Simulation summary

Task: estimate the GGA-PBEsol result for Ru1 Sc1 (No. 221) (in the unit cell of TiRu).
Answer: resistivity ρ at 300 K 5.1 μΩ cm